First-principles data

According to VASP (PBEsol with hybrid band edges), 10^20.3 cm⁻³ Ga-doped germanium grown at a temperature of 550 °C (remark: in holes, at the solubility limit) has a doping limit in cm⁻³ (log10) of 20.33.